DFT results

Task: estimate the r2SCAN+rVV10 shifted to the HSE06 gap result for PdTiSe2 (space group C2/m).
Answer: long-wavelength refractive index 3.99, electronic dielectric constant 15.9, refractive index at a wavelength of 589 nm 3.49, birefringence Δn at long wavelengths 0.932, Δn at 589 nm 0.337 and direct absorption onset at α = 1 μm⁻¹ 1.19 eV

Task: estimate the r²SCAN result for TiTaZn4 (space group F-43m).
Answer: Ti-site V_zz -0.76 ×10²¹ V/m², η_Q(Ti) 0.00, unsigned quadrupole coupling constant (QCC) of Ti 4.57 MHz, highest pure quadrupole resonance frequency of titanium 0.978 MHz, Ta-site V_zz -6.73 ×10²¹ V/m² and η_Q(Ta) 0.00

Q: What does r2SCAN with HSE06 band edges give for arsenic at the phosphorus position in InSiP3 (space group Pnma) (site 4c at 0.13 0.25 0.1, in the growth that favours it most)?
A: The formation energy in the 0 charge state with the Fermi level at the valence band maximum is 0.18 eV.

Q: What does r²SCAN give for Sc2Ni15Ir2 (space group R-3m)?
A: The mean atoms-in-molecules (AIM) basin volume for Sc is 10.7 Å^3, the mean atoms-in-molecules (AIM) basin volume for Ni is 11.8 Å^3 and the mean atoms-in-molecules (AIM) basin volume for Ir is 16.9 Å^3.

Task: estimate the r2SCAN+rVV10 result for MnGa2O4 (space group I-4).
Answer: largest on-site spin moment 4.229 Bohr magnetons
When MnGa2O4 (cubic, Fd-3m) is measured, the ordered moment is 3.6 μB (for Mn, 4.2 K).

Task: estimate the r2SCAN+rVV10 shifted to the HSE06 gap result for In2NpCl6 (space group P42/mnm).
Answer: computed offset of the absorption onset above the band gap 0.17 eV, direct absorption onset at α = 10 μm⁻¹ 2.64 eV, optical absorption coefficient for vertical transitions at a wavelength of 589 nm 1.9 per μm and limiting efficiency of a 0.5-micrometre-thick solar cell based on the direct absorption spectrum 21.0 %

Q: What does r²SCAN give for YbRu2P2 (space group I4/mmm)?
A: The percent change in lattice parameter a per 1% change in volume is 0.22 and the axial strain ε_c (%) at a volume strain of 1% is 0.56.

Q: What does r²SCAN give for YRhGe3 (space group P2/m)?
A: The unscreened Drude ħω_p is 4.00 eV, the minimum unscreened plasma energy over polarizations is 2.91 eV, the ħω of the lowest plasmon is 16.75 eV, the solar absorptance of an opaque sample is 48 %, the VLT (10 nm film) is 28 % and the width of the hyperbolic region is 0.00 eV.